(111) surface of diamond strained by +1.1% and fully terminated with equal numbers of chlorine, fluorine and hydrogen atoms; PBEsol (remark: counted from the hydrogen-terminated face); change in surface stress: -3.25 N/m